Computed values

## EuAgScS3 (space group No. 12)
r2SCAN meta-GGA results
electric field gradient Vzz at Ag: -6.52 ×10²¹ V/m²
η of the EFG at Ag: 0.12
electric field gradient Vzz at Eu: -6.47 ×10²¹ V/m²
η of the EFG at Eu: 0.81
absolute value of eQV_zz/h at the europium nucleus: 141 MHz
highest-frequency Eu NQR line: 38.5 MHz

## ZnPdF6 (space group No. 148)
r2SCAN meta-GGA results
net magnetization: 0.0 μB per atom

## Cu2SiSe3 (space group No. 36)
r2SCAN meta-GGA results
closest Si–Se contact distance: 2.26 angstrom
closest Cu–Se contact distance: 2.39 angstrom

## SrAu3Bi3 (space group No. 176)
r2SCAN+rVV10 results
D(EF): 0.23 per eV per atom

## amorphous Ge–O (33.3 at.% Ge and 66.7 at.% O), Cu atom occupying a Ge site (Cu_Ge), averaged over sites
r2SCAN meta-GGA results
remark: the same calculation in HSE06 failed its lab check; a learned potential made the glass
ε(0/-1) − Ev: 1.30 eV
ε(-1/-2) − Ev: 3.08 eV
ε(0/-2) − Ev: 2.19 eV

## SrCd2UO6 (space group No. 146)
HSE06 hybrid DFT results
theoretical direct band gap: 3.88 eV
theoretical Eg^SOC: 3.59 eV
theoretical minimum vertical band gap in the presence of SOC: 3.61 eV

## Ca3MoO6 (space group P21/c)
r2SCAN meta-GGA results
E_f: -2.9 eV atom⁻¹

## amorphous Zr0.47Ti0.31Hf0.11Mg0.11O1.89
r2SCAN+rVV10 results
remark: a learned potential made the glass
density: 5.35 g/cm^3

## Ba2CaTe3 (space group P-3m1), at 300 K
r2SCAN+rVV10 results
50% quantile of the κL-weighted phonon frequency distribution for a 100 nm grain size: 54 cm^-1
90% quantile of the κL-weighted phonon frequency distribution for a 100 nm grain size: 91 cm^-1

## ZrMn2Pd8 (space group No. 12)
r2SCAN meta-GGA results
average volume per atom: 15 A^3/atom

## Ba3Sr2Si2N6 (space group No. 15), absolute temperature 300 K
r2SCAN meta-GGA results
cubic anharmonic force as a percentage of the harmonic force at classical thermal displacements: 15
percentage of the inverse lifetime of heat-carrying phonons due to four-phonon collisions: 8
percent of lattice heat conduction due to interband phonon tunneling: 12

## SrAgAs (space group No. 194)
r2SCAN meta-GGA results
theoretical direct band gap: 0.10 eV

## Zn3B7O13Cl (space group No. 161)
r2SCAN meta-GGA results
remark: signs depend on the cell's orientation
piezo coefficient d15: -2.4 pC/N
piezo coefficient d22: 1.8 pC/N
piezo coefficient d31: -0.3 pC/N
piezo coefficient d33: 1.9 pC/N

## hexagonal TaB2
anisotropic Eliashberg theory in PBEsol results
Tc (aniso. Eliashberg): 11.7 K

## AcTh2GeN5 (space group No. 140)
r2SCAN meta-GGA results
formation energy relative to the convex hull: 0.0 meV per atom
cohesive energy: 6.24 eV atom⁻¹
density: 10.18 g/cm^3
formation energy with SOC: -1.437 eV atom⁻¹

## PtB (space group P-3m1)
r2SCAN meta-GGA results
second-order elastic constant C11: 282 GPa
second-order elastic constant C12: 180 GPa
second-order elastic constant C13: 143 GPa
second-order elastic constant C33: 433 GPa
second-order elastic constant C44: 68.9 GPa
second-order elastic constant C14: 13.4 GPa